- InGa₂N₃ (indium gallium nitride) in Cmc2₁, electrons in the conduction band: HSE06 with spin–orbit coupling Seebeck coefficient at 900 K (doping 1e+18 per cm³) -410 μV/K, Seebeck coefficient at 900 K (doping 1e+19 per cm³) -220 μV/K, Seebeck coefficient at 900 K (doping 1e+20 per cm³) -78 μV/K
- GdAlO3 perovskite in Pnma, neutral Al vacancy, Al-rich: r2SCAN unrelaxed formation energy 14.33 eV, change of net moment 1 μB
- NiPtGa6 in C2/m: r2SCAN shear modulus 27.5 GPa, Young's modulus 74.4 GPa, Poisson ratio 0.35, density 8.20 g/cm³, hydrostatic bulk modulus 75.7 GPa, universal anisotropy index 2.1
- Ba₃CaRu₂O₉ (barium calcium ruthenium oxide) in P3̄m1, at 600 K: r2SCAN cubic forces at classical thermal displacements percent of harmonic 21, four phonon percent of heat carrying phonons scattering 14, tunnelling percent of conductivity 22
- Ba2Au4GeSb3 in P-4m2: r²SCAN+rVV10 reflectance (450 nm) 48 %, reflectance (550 nm) 49 %, reflectance (633 nm) 46 %, reflectance (650 nm) 46 %
- Ra₃In₂UO₉ (radium indium uranium oxide) in P3̄m1: r2SCAN mean Bader charge (Ra) 1.62 e, mean Bader charge (In) 1.95 e, mean Bader charge (U) 2.91 e, mean Bader charge (O) -1.30 e
- CaZn₂Al₂ intermetallic in I4/mmm, (001) face, top layer a half-occupied layer of Ca, then Zn: r2SCAN tensile surface stress averaged over directions -0.4 N/m
- InTlS₂-III in P6₃/mmc: r2SCAN rms displacement along one axis at 298 K (Tl) 0.167 Å, rms displacement along one axis at 298 K (In) 0.116 Å, rms displacement along one axis at 298 K (S) 0.120 Å
- Cs₃CeNd₂S₆ (cesium cerium neodymium sulfide) in C2/m: r²SCAN+rVV10 shifted to the HSE06 gap (remark: 4f levels left out) onset of direct absorption at 1 per μm 3.18 eV, computed onset above band gap 0.43 eV, onset of direct absorption at 10 per μm 5.12 eV, direct absorption at 589 nm 0.00 per μm, efficiency of an ideal solar cell 0.5 μm thick by direct absorption 3.3 %
- ZrTaNb2 in Fm-3m: PBEsol formation energy 0.07 eV/atom
- Cu₂MoO₅ (copper molybdenum oxide) in C2/m: r²SCAN+U free path beyond which half of the heat is carried at 300 K by the Boltzmann equation in r2SCAN+U 10.1 nm, share of the heat-carrying phonons' scattering that is by four-phonon collisions at 300 K by the Boltzmann equation in r2SCAN+U 26.0 %
- SiSeS in Ima2, p-type conduction: r²SCAN with spin–orbit coupling Seebeck coefficient at 600 K (doping 1e+18 per cm³) 715 μV/K, Seebeck coefficient at 600 K (doping 1e+19 per cm³) 517 μV/K, Seebeck coefficient at 600 K (doping 1e+20 per cm³) 319 μV/K, Seebeck coefficient at 600 K (doping 1e+21 per cm³) 127 μV/K
- Al₄Ga₂Sb₅P in P3m1: evGW0@r²SCAN computed band gap 0.80 eV
- C18H12CuKN2O2 in P-1, (010) surface, ending in H over H (out of CH), half a plane of H, C, half a plane of C, C (out of C2H), half a plane of C, half a plane of C, H, CH (out of C2H), half a plane of C, H, N, half a plane of H, C (out of CH), H, 2 C, C and H, from the bulk band edges: r²SCAN+rVV10 surface electron affinity 2.26 eV
- YIrH₃ (yttrium iridium hydride) in Cmcm: r2SCAN states at the Fermi level 0.079 per eV per atom
- SrNi₄P₂ (strontium nickel phosphide) in Cmmm, (100) face, 9.7 Å film: PBEsol work function 4.09 eV